{"compound": "Zr-Cr-Al compound ZrCrAl", "space_group": "Imma", "method": "r²SCAN", "mean sphere-integrated spin moment per Cr atom [Bohr magnetons]": 3.05}